First-principles data

When La3Mn2S6Cl in P21 is calculated with r²SCAN, the total magnetic moment is 0.00 μB/formula unit.
We ran r²SCAN+rVV10 on Hg2CdTeSe2 in Cmc21 and found that its total magnetic moment is 0.00 μB/formula unit.
We ran HSE on CaTe in F-43m and found that its total magnetic moment is 0.00 μB/formula unit.
We ran HSE on Cu2MnGaSe4 in I-42m and found that its total magnetic moment is 4.0 μB/formula unit.
We ran r²SCAN on Tl2Ba2CuO6 in Cmce and found that its total magnetic moment is 0.00 μB/formula unit.
We ran r²SCAN+rVV10 on Ca3AsN in Pnma and found that its total magnetic moment is 0.00 μB/formula unit.
We ran HSE on NaMn15Se15At in C2 and found that its total magnetic moment is 0.00 μB/formula unit.
When EuSi4O9 in P-6c2 is calculated with PBE+U (remark: another spin order may be lower), the total magnetic moment is 7.0 μB/formula unit.
When NaCrGa4O8 in Pmna is calculated with PBE+U (remark: another spin order may be lower), the total magnetic moment is 3.00 μB/formula unit.
We ran r²SCAN+rVV10 on KIBr2Cl2 in I4cm and found that its total magnetic moment is 0.00 μB/formula unit.
We ran r²SCAN on V36Rh17GeC18 in P-6m2 and found that its total magnetic moment is 0.00 μB/formula unit.
When YCoSi in P4/nmm is calculated with vdW-DF-cx, the total magnetic moment is 0.00 μB/formula unit.
When Pd9NiIn2 in P4/mmm is calculated with r²SCAN (remark: other calculations of this phase find no net moment), the total magnetic moment is 1.94 μB/formula unit.
We ran r²SCAN on Ta2NbB2 in P4/mbm and found that its total magnetic moment is 0.00 μB/formula unit.
When LiSrBr3 in Cmcm is calculated with r²SCAN, the total magnetic moment is 0.00 μB/formula unit.
We ran GGA-PBEsol on Ni3ZnAlGe5 in Immm and found that its total magnetic moment is 0.00 μB/formula unit.